With PBE, we obtain for ScAlN2 (P-4m2) an energy of formation of -1.40 eV/atom.

Calculations on AuPb2BaO6 (Cmmm, orthorhombic) with PBEsol yield an energy of formation of -1.18 eV/atom.